First-principles data

| crystal | symmetry | system | theory | remark | result |
|---|---|---|---|---|---|
| KAuSe | Cmcm | N on Se's site, in the growth that favours it most | r²SCAN+rVV10 with HSE06 band edges | - | midgap formation energy 3.71 eV |
| CuMg2V2O8 (copper magnesium vanadium oxide) | P21/c | (001) surface plane, outermost layer O (out of VO), subsurface O, V (out of VO) and Mg, from the bulk band edges | HSE06 | - | valence band maximum below the vacuum level 9.19 eV |
| InGaZnO4 | P2/m | Al on Zn's site next to a vacancy of O, an ordered alloy | r²SCAN | - | pair binding energy (Al(Zn)^{+} + Vac(O)^{2+} ⇌ (Al(Zn)-Vac(O))^{3+}, positive if bound) -0.84 eV; pair binding energy (Al(Zn)^{+} + Vac(O)^{0} ⇌ (Al(Zn)-Vac(O))^{+}, positive if bound) -0.41 eV |
| Sr0.333Ca0.667Ta2O6 | Pnma | randomly mixed alloy | r²SCAN | - | average volume per atom 12.7 Å³/atom |
| intermetallic Y2FeAg | P4/mmm | - | HSE06 | doubtful: it includes the strain energy of another functional's geometry | enthalpy of formation 0.00 eV/atom |
| CsScSnI6 | P312 | - | r²SCAN+rVV10 | - | size of the I NMR quadrupolar coupling C_Q 358 MHz; max. NQR freq. (I) 105 MHz |
| CaRh2GaP (calcium rhodium gallium phosphide) | I4mm | - | r²SCAN | - | average Bader volume of Ca 13.1 Å³; average Bader volume of Rh 18.8 Å³; average Bader volume of Ga 16.1 Å³; average Bader volume of P 17.6 Å³ |
| Co7NiSi16 | Fm-3m | - | r²SCAN | - | ε′(633 nm) 2.3; imaginary part of the dielectric function at 633 nm 4.4 |
| TlSmSe2 | R-3m | - | r²SCAN+rVV10 | without LO-TO splitting | highest optical phonon frequency at Γ 163 cm-1 |
| intermetallic ScIr7 | Fm-3m | - | r²SCAN | - | D(E_F) with spin-orbit interaction 0.63 per eV per atom; cohesion energy calculated with SO coupling 6.48 eV/atom |
| intermetallic La4Ni2In3 | P2/m | - | r²SCAN | - | unscreened Drude ħω_p 2.78 eV; smallest principal value of unscreened ħω_p 2.07 eV; lowest volume plasmon energy E_p 11.90 eV; −ε_1/ε_2 at 633 nm 0.06; opaque-surface solar absorptance α_sol 42 %; daylight transmittance of a 10 nm film 24 % |
| SrMgP3O2N5 | P21/c | - | r²SCAN | - | bulk modulus divided by modulus of rigidity 1.68; longitudinal acoustic velocity 7.41 km/s; transverse acoustic velocity 4.27 km/s; Debye sound velocity v_D 4.74 km/s; T_D 620 K; minimum lattice contribution to the thermal conductivity 1.7 W/mK |
| Cr7Si (chromium silicide) | I4/mmm | - | PBEsol | - | density of states within about 0.2 eV of the Fermi energy 0.657 states/eV per atom |
| alpha-Sr2V2O7 | P-1 | holes | HSE06 + SOC | The holes are so heavy that they may hop rather than move in bands, which the calculation assumes | 300 K Seebeck coefficient when doped to 1e+18 carriers per cubic centimeter 752 μV/K; 300 K Seebeck coefficient when doped to 1e+19 carriers per cubic centimeter 554 μV/K; 300 K Seebeck coefficient when doped to 1e+20 carriers per cubic centimeter 356 μV/K; 300 K Seebeck coefficient when doped to 1e+21 carriers per cubic centimeter 170 μV/K |
| NaIO3 (sodium iodate) | Pnma | - | HSE06 | - | calculated VBM–CBM gap 5.11 eV |
| Cs4CaGe3Br12 | Im-3m | - | r²SCAN+rVV10 | - | enthalpy of formation -1.47 eV/atom |